First-principles data

Y₂SiO₅ (yttrium monosilicate) (No. 14); r²SCAN; rms deviation of oxygen atoms from their equilibrium positions along one axis at 0 K: 5.6 pm; rms deviation of oxygen atoms from their equilibrium positions along one axis at 300 K: 8.3 pm; rms deviation of silicon atoms from their equilibrium positions along one axis at 0 K: 4.0 pm; rms deviation of silicon atoms from their equilibrium positions along one axis at 300 K: 6.1 pm; rms deviation of yttrium atoms from their equilibrium positions along one axis at 0 K: 3.5 pm; rms deviation of yttrium atoms from their equilibrium positions along one axis at 300 K: 6.7 pm
Cu₂Ga₂Te₃Se (No. 5); r²SCAN; rms deviation of copper atoms from their equilibrium positions along one axis at 0 K: 5.1 pm; rms deviation of copper atoms from their equilibrium positions along one axis at 300 K: 12.3 pm; rms deviation of gallium atoms from their equilibrium positions along one axis at 0 K: 4.5 pm; rms deviation of gallium atoms from their equilibrium positions along one axis at 300 K: 10.3 pm; rms deviation of selenium atoms from their equilibrium positions along one axis at 0 K: 4.2 pm; rms deviation of selenium atoms from their equilibrium positions along one axis at 300 K: 9.7 pm
SnO (Pmn21); r²SCAN; rms deviation of oxygen atoms from their equilibrium positions along one axis at 0 K: 6.2 pm; rms deviation of oxygen atoms from their equilibrium positions along one axis at 300 K: 12.7 pm; rms deviation of tin atoms from their equilibrium positions along one axis at 0 K: 4.1 pm; rms deviation of tin atoms from their equilibrium positions along one axis at 300 K: 11.9 pm
double perovskite Ba₂YSbO₆; r²SCAN; rms deviation of barium atoms from their equilibrium positions along one axis at 0 K: 3.7 pm; rms deviation of barium atoms from their equilibrium positions along one axis at 300 K: 8.4 pm